DFT results

r2SCAN gives ZrFe6Ge4 in R-3m, rhombohedral an ε_misfit on InP(001) (best simple lattice match) of 14.4 %.